Calculated properties

According to r2SCANh, InSr15Ge16O48 (Fmm2) has a magnetization M of 0.0 μB per atom.
At the B3LYP level, SnMn3 (P63/mmc) (remark: in its own antiferromagnetic order) shows a magnetization M of 0.0 μB per atom.